We ran SevenNet-l3i5+D3(BJ) (machine-learned potential) on tetragonal InScN2 (P-4m2, no. 115) and found that its volume of the unit cell is 59.51 Å³ and its number of formula units Z is 1.
When bcc Ra is calculated with r²SCAN, the unit cell volume is 145.7 Å³ and the number of atoms in the cell is 2.